Computed values

| Crystal | Symmetry | Functional | Result |
|---|---|---|---|
| YCu3Ga2 | No. 194 | PET-OMAD-S (machine-learned potential) | unit cell volume (12 atoms) 187.7 Å³ |
| Cd4S3Se | No. 38 | Stillinger-Weber (force field) | conventional cell volume 408.4 Å³; number of formula units Z 2; volume per atom 25.53 Å³ |
| Ca5(BO3)3F | No. 8 | AM05 | unit cell volume (Z = 2) 452.5 Å³; volume per atom 12.57 Å³ |
| InLiO | No. 111 | DFT (PBEsol) | cell volume V (Z = 4) 196.2 Å³ |
| SnO | No. 225 | PW91 | unit-cell volume 135.9 Å³; number of formula units Z 4 |
| bcc Ta | - | DFT-LDA | volume of the unit cell (2 atoms) 34.58 Å³; volume per atom 17.29 Å³ |
| DyTl3 | Pm-3m | r2SCAN meta-GGA | volume of the unit cell (4 atoms) 105.1 Å³ |
| Na2PbI4 | No. 65 | HSE06 hybrid DFT | unit-cell volume 561.6 Å³; number of atoms in the cell 14 |
| Sc6Se2Te7 | C2/m | r2SCAN+D3(BJ) | cell volume V (30 atoms) 866.5 Å³ |
| Hg2SnGeAs4 | No. 82 | DFT (PBEsol) | cell volume V 425.7 Å³; number of formula units Z 2 |
| TiVSi2 | Cmmm | DFT (PBE) | unit cell volume 110.5 Å³; number of formula units Z 2 |
| Ga7P2As2Sb3 | No. 160 | HSE06 hybrid DFT | unit cell volume (hexagonal axes, 42 atoms) 1037 Å³ |
| Mg5ZnSSe5 | No. 146 | PET-OMAD-S (machine-learned potential) | cell volume (hexagonal axes) 896.4 Å³; number of formula units Z 3 |
| Sr2MgUO6 | No. 87 | DFT (PBE) | cell volume V 282.4 Å³; number of atoms in the cell 20 |
| Mo2IrCu2Pt3 | No. 25 | r2SCAN meta-GGA | unit cell volume (8 atoms) 114.9 Å³ |
| AlBN2 | No. 115 | PW91 | conventional cell volume 32.80 Å³; number of atoms in the cell 4; volume per atom 8.200 Å³ |